First-principles data

K2F3 (Imma) by r²SCAN → nearest-neighbour spacing d(F–F) 1.95 angstrom, nearest-neighbour bond length d(K–F) 2.59 angstrom
YPtZn11 (C2/m) by r²SCAN → nearest-neighbour spacing d(Zn–Zn) 2.55 angstrom, nearest-neighbour bond length d(Pt–Zn) 2.56 angstrom, nearest-neighbour bond length d(Y–Zn) 3.12 angstrom
La11Ni4Zn9 (Cmmm) by r²SCAN → nearest-neighbour bond length d(La–Ni) 2.79 angstrom, nearest-neighbour bond length d(Ni–Zn) 2.81 angstrom, nearest-neighbour spacing d(Zn–Zn) 2.81 angstrom, nearest-neighbour bond length d(La–Zn) 3.18 angstrom
C15H16INORu (P-1) by r2SCAN+rVV10 → nearest-neighbour bond length d(H–C) 1.08 angstrom, nearest-neighbour bond length d(C–O) 1.16 angstrom, nearest-neighbour bond length d(N–C) 1.35 angstrom, nearest-neighbour spacing d(C–C) 1.38 angstrom, nearest-neighbour bond length d(Ru–C) 1.84 angstrom, nearest-neighbour bond length d(Ru–I) 2.74 angstrom
La2FeZnC (P4/mmm) by r²SCAN → nearest-neighbour bond length d(Fe–C) 1.88 angstrom, nearest-neighbour bond length d(La–C) 2.68 angstrom, nearest-neighbour bond length d(La–Zn) 3.27 angstrom
SmCo2In (Pmma) by r²SCAN → nearest-neighbour spacing d(Co–Co) 2.44 angstrom, nearest-neighbour bond length d(Sm–Co) 2.75 angstrom, nearest-neighbour bond length d(Co–In) 2.81 angstrom
Sr2Mg6Ga3 (P-62m) by r²SCAN → nearest-neighbour bond length d(Mg–Ga) 2.71 angstrom, nearest-neighbour bond length d(Sr–Mg) 3.46 angstrom
Sr2Zn(SeO3)3 (P-1) by r²SCAN → nearest-neighbour bond length d(Se–O) 1.68 angstrom, nearest-neighbour bond length d(Zn–O) 2.02 angstrom, nearest-neighbour bond length d(Sr–O) 2.52 angstrom
MoPd4Pt5 (P4/mmm) by r²SCAN → nearest-neighbour bond length d(Mo–Pt) 2.73 angstrom, nearest-neighbour spacing d(Pd–Pd) 2.76 angstrom, nearest-neighbour spacing d(Pt–Pt) 2.76 angstrom
Pd3PtCu6 (P21/m) by r²SCAN → nearest-neighbour spacing d(Cu–Cu) 2.50 angstrom, nearest-neighbour bond length d(Pd–Cu) 2.52 angstrom, nearest-neighbour bond length d(Pt–Cu) 2.53 angstrom
Au2(Se2O5)(SeO3)2 (C2/c) by r²SCAN → nearest-neighbour bond length d(Se–O) 1.63 angstrom, nearest-neighbour bond length d(Au–O) 1.98 angstrom
Ba3YHf2O9 (P-3m1) by r²SCAN → nearest-neighbour bond length d(Hf–O) 2.05 angstrom, nearest-neighbour bond length d(Y–O) 2.22 angstrom, nearest-neighbour bond length d(Ba–O) 2.99 angstrom
beta-K2SO4-type Cs2ZnCl4 by r2SCAN+rVV10 → nearest-neighbour bond length d(Zn–Cl) 2.25 angstrom, nearest-neighbour bond length d(Cs–Cl) 3.43 angstrom
Ca2Co4Ge3P (P4mm) by r²SCAN → nearest-neighbour bond length d(Co–P) 2.20 angstrom, nearest-neighbour bond length d(Co–Ge) 2.30 angstrom, nearest-neighbour bond length d(Ca–Co) 3.07 angstrom, nearest-neighbour bond length d(Ca–Ge) 3.08 angstrom
TiV3Mo4 (P4/mmm) by r²SCAN → nearest-neighbour bond length d(V–Mo) 2.65 angstrom, nearest-neighbour bond length d(Ti–Mo) 2.68 angstrom
RbAgNdCl5 (C2/c) by r2SCAN+rVV10 → nearest-neighbour bond length d(Ag–Cl) 2.57 angstrom, nearest-neighbour bond length d(Nd–Cl) 2.72 angstrom, nearest-neighbour bond length d(Rb–Cl) 3.20 angstrom